Crystal  Symmetry  Functional  Average high-frequency dielectric constant  Static refractive index n(0) averaged over directions  Δn (n_e − n_o)
CaBiAsO6  P312  DFT-LDA  4.253  2.062  -0.337
Ca4PoTe3  Pm-3m  DFT (PBEsol)  7.115  2.667  0.000